Mn2NiO8 (P-3, trigonal), ↑↑↓ spin order / DFT (LDA) / net magnetization: 0.06 μ_B/atom
Li3Cd2In3 (R3m, rhombohedral) / r²SCAN+rVV10 / net magnetization: 0.00 μ_B/atom
YMnC2 (P63/mmc, hexagonal) / HISS / net magnetization: 0.82 μ_B/atom
Fe6In2SnPb3 (Imm2), at 9 GPa / DFT-PBEsol (remark: not the ground state; doubtful: a reported test of magnetic order or of stability may not show what is said of it) / net magnetization: 0.84 μ_B/atom
CuGa15S16 (P3m1, trigonal) / HSE06+D3 / net magnetization: 0.00 μ_B/atom
NbCo5 (Cmmm, orthorhombic) / DFT-r2SCAN / net magnetization: 1.08 μ_B/atom
CaAg2Zn3 (P6/mmm, hexagonal) / DFT-r2SCAN / net magnetization: 0.00 μ_B/atom
C5H9Cl5MoNO2 (P21, monoclinic) / r²SCAN+rVV10 / net magnetization: 0.04 μ_B/atom
Ag2CuTaTe4 (P-42m) / DFT-HSE06 / net magnetization: 0.00 μ_B/atom
Tl2InTiCl6 (R-3, rhombohedral) / vdW-DF / net magnetization: 0.10 μ_B/atom
AgSn2Se3 (C2/m, monoclinic) / r²SCAN+rVV10 / net magnetization: 0.00 μ_B/atom
MnPb4 (Fmmm, orthorhombic), (001)-plane biaxial strain: -2% / DFT-r2SCAN (remark: not the ground state) / net magnetization: 0.00 μ_B/atom